{"formula": "scandium platinum arsenide (Sc₅Pt₂As)", "sg": "I4/mcm", "xc": "r²SCAN", "average QTAIM charge of Sc [e]": 1.44, "average QTAIM charge of Pt [e]": -2.38, "average QTAIM charge of As [e]": -2.17}
{"formula": "FePO₄ (ferric phosphate)", "sg": "Pc", "xc": "r2SCAN+U", "average QTAIM charge of Fe [e]": 1.98, "average QTAIM charge of P [e]": 3.91, "average QTAIM charge of O [e]": -1.47}
{"formula": "strontium tin oxide (Sr₃Sn₂O₇)", "sg": "Cmcm", "xc": "r²SCAN", "average QTAIM charge of Sr [e]": 1.61, "average QTAIM charge of Sn [e]": 2.57, "average QTAIM charge of O [e]": -1.42}
{"formula": "praseodymium iridium oxide (Pr₃IrO₇)", "sg": "Cmcm", "xc": "r²SCAN", "average QTAIM charge of Pr [e]": 2.22, "average QTAIM charge of Ir [e]": 2.02, "average QTAIM charge of O [e]": -1.24}
{"formula": "titanium rhodium phosphide (TiRh₅P)", "sg": "P4/mmm", "xc": "r²SCAN", "average QTAIM charge of Ti [e]": 1.58, "average QTAIM charge of Rh [e]": -0.31, "average QTAIM charge of P [e]": -0.02}
{"formula": "Ba2Eu2BiAsO", "sg": "I4mm", "xc": "r2SCAN+rVV10", "average QTAIM charge of Ba [e]": 1.27, "average QTAIM charge of Eu [e]": 1.33, "average QTAIM charge of Bi [e]": -1.83, "average QTAIM charge of As [e]": -1.91, "average QTAIM charge of O [e]": -1.46}
{"formula": "rubidium thallium copper bromide (RbTlCu₂Br₄)", "sg": "I222", "xc": "r2SCAN+rVV10", "average QTAIM charge of Rb [e]": 0.84, "average QTAIM charge of Tl [e]": 0.69, "average QTAIM charge of Cu [e]": 0.44, "average QTAIM charge of Br [e]": -0.60}
{"formula": "platinum copper silicide (Pt₃CuSi₅)", "sg": "C2/c", "xc": "r²SCAN", "average QTAIM charge of Pt [e]": -1.84, "average QTAIM charge of Cu [e]": 0.30, "average QTAIM charge of Si [e]": 1.04}
{"formula": "AgCu7F12", "sg": "R-3", "xc": "r2SCAN+U", "average QTAIM charge of Ag [e]": 0.80, "average QTAIM charge of Cu [e]": 1.17, "average QTAIM charge of F [e]": -0.75}
{"formula": "triclinic bikitaite (Li₂Al₂Si₄O₁₁(OH)₂·H₂O)", "xc": "r²SCAN", "average QTAIM charge of Li [e]": 0.90, "average QTAIM charge of Al [e]": 2.58, "average QTAIM charge of H [e]": 0.62, "average QTAIM charge of Si [e]": 3.34, "average QTAIM charge of O [e]": -1.63}
{"formula": "YbPd3B", "sg": "Pm-3m", "xc": "r²SCAN", "average QTAIM charge of Yb [e]": 1.53, "average QTAIM charge of Pd [e]": -0.51, "average QTAIM charge of B [e]": -0.01}
{"formula": "bixbyite-type iron(III) oxide", "xc": "r2SCAN+U", "average QTAIM charge of Fe [e]": 1.92, "average QTAIM charge of O [e]": -1.28}
{"formula": "PuPt₂In₇ intermetallic", "sg": "I4/mmm", "xc": "r²SCAN", "average QTAIM charge of Pu [e]": 1.02, "average QTAIM charge of Pt [e]": -1.30, "average QTAIM charge of In [e]": 0.23}
{"formula": "Co₆Al₁₉ intermetallic", "sg": "C2/m", "xc": "r²SCAN", "average QTAIM charge of Co [e]": -4.63, "average QTAIM charge of Al [e]": 1.46}
{"formula": "Sr₃Pd₂ intermetallic", "sg": "P4/mbm", "xc": "r²SCAN", "average QTAIM charge of Sr [e]": 1.08, "average QTAIM charge of Pd [e]": -1.62}
{"formula": "barium lanthanum gallium sulfide (Ba₂LaGaS₅)", "sg": "Cmc2₁", "xc": "r2SCAN+rVV10", "average QTAIM charge of Ba [e]": 1.49, "average QTAIM charge of La [e]": 1.90, "average QTAIM charge of Ga [e]": 1.24, "average QTAIM charge of S [e]": -1.22}
{"formula": "vacancy-ordered double perovskite cesium hexabromoplatinate", "sg": "Fm-3m", "xc": "r2SCAN+rVV10", "average QTAIM charge of Cs [e]": 0.85, "average QTAIM charge of Pt [e]": 0.67, "average QTAIM charge of Br [e]": -0.39}
{"formula": "LaIrPtSn₂ intermetallic", "sg": "P4/nmm", "xc": "r²SCAN", "average QTAIM charge of La [e]": 1.66, "average QTAIM charge of Ir [e]": -1.56, "average QTAIM charge of Pt [e]": -1.09, "average QTAIM charge of Sn [e]": 0.50}
{"formula": "Cs3Re4O4(PO4)3", "sg": "P-43m", "xc": "r²SCAN", "average QTAIM charge of Cs [e]": 0.92, "average QTAIM charge of Re [e]": 1.89, "average QTAIM charge of P [e]": 3.86, "average QTAIM charge of O [e]": -1.37}
{"formula": "RbHI", "sg": "C2/m", "xc": "r2SCAN+rVV10", "average QTAIM charge of Rb [e]": 0.84, "average QTAIM charge of H [e]": -0.02, "average QTAIM charge of I [e]": -0.82}
{"formula": "barium gallium nitride (Ba₃GaN₃)", "sg": "P6₃/m", "xc": "r²SCAN", "average QTAIM charge of Ba [e]": 1.34, "average QTAIM charge of Ga [e]": 1.12, "average QTAIM charge of N [e]": -1.71}
{"formula": "silver indium aluminum selenide (AgInAl₄Se₈)", "sg": "C2", "xc": "r2SCAN+rVV10", "average QTAIM charge of Ag [e]": 0.31, "average QTAIM charge of In [e]": 1.16, "average QTAIM charge of Al [e]": 2.21, "average QTAIM charge of Se [e]": -1.29}
{"formula": "Ca₂MgPt₄Sn₃ intermetallic", "sg": "P-4m2", "xc": "r²SCAN", "average QTAIM charge of Ca [e]": 1.47, "average QTAIM charge of Mg [e]": 1.57, "average QTAIM charge of Pt [e]": -1.46, "average QTAIM charge of Sn [e]": 0.44}
{"formula": "KNa2CrF6", "sg": "P21/c", "xc": "r2SCAN+U", "average QTAIM charge of K [e]": 0.90, "average QTAIM charge of Na [e]": 0.91, "average QTAIM charge of Cr [e]": 2.05, "average QTAIM charge of F [e]": -0.79}
{"formula": "YPd3Al9", "sg": "R32", "xc": "r²SCAN", "average QTAIM charge of Y [e]": 1.55, "average QTAIM charge of Al [e]": 1.15}
{"formula": "C₁₄H₁₄N₆O", "sg": "Cc", "xc": "r2SCAN+rVV10", "average QTAIM charge of C [e]": 0.31, "average QTAIM charge of O [e]": -1.09, "average QTAIM charge of N [e]": -0.80}
{"formula": "C17H13ClN2O", "sg": "P-1", "xc": "r2SCAN+rVV10", "average QTAIM charge of C [e]": 0.07, "average QTAIM charge of H [e]": 0.14, "average QTAIM charge of O [e]": -0.81, "average QTAIM charge of N [e]": -0.99, "average QTAIM charge of Cl [e]": -0.26}
{"formula": "Sr3ZrTi2O9", "sg": "C2/m", "xc": "r²SCAN", "average QTAIM charge of Sr [e]": 1.62, "average QTAIM charge of Zr [e]": 2.62, "average QTAIM charge of Ti [e]": 2.35, "average QTAIM charge of O [e]": -1.35}
{"formula": "barium cobalt iridium oxide (Ba₂CoIr₃O₁₂)", "sg": "C2/m", "xc": "r2SCAN+U", "average QTAIM charge of Ba [e]": 1.70, "average QTAIM charge of Co [e]": 1.70, "average QTAIM charge of Ir [e]": 2.18, "average QTAIM charge of O [e]": -0.97}
{"formula": "cesium lithium terbium chloride (Cs₂LiTbCl₆)", "sg": "Fm-3m", "xc": "r2SCAN+rVV10", "average QTAIM charge of Cs [e]": 0.87, "average QTAIM charge of Li [e]": 0.92, "average QTAIM charge of Tb [e]": 2.11, "average QTAIM charge of Cl [e]": -0.80}
{"formula": "Ag₂ZnGeTe₄", "sg": "I-4", "xc": "r2SCAN+rVV10", "average QTAIM charge of Ag [e]": 0.14, "average QTAIM charge of Zn [e]": 0.57, "average QTAIM charge of Ge [e]": 0.47, "average QTAIM charge of Te [e]": -0.33}
{"formula": "C₁₀H₁₄B₂Cl₄MnN₂O₄", "sg": "P-1", "xc": "r2SCAN+rVV10", "average QTAIM charge of Cl [e]": -0.75}